DFT results

We ran AM05 on Mg3La3Zn2Al (P-62m) and found that its ΔH_f is -0.21 eV per atom.
When Cu2Au3Sb (Cmmm) is calculated with PET-MAD-S 1.6 (machine-learned potential), the ΔH_f is 0.09 eV per atom.
We ran r2SCAN on Ni6FeIr (P-3m1) and found that its ΔH_f is -0.04 eV per atom.
In the lab, As2Te3 (C2/m) shows a formation enthalpy of -37.656 kJ/mol (298.15 K). When β-As2Te3 is calculated with optB86b-vdW, the ΔH_f is -0.01 eV per atom.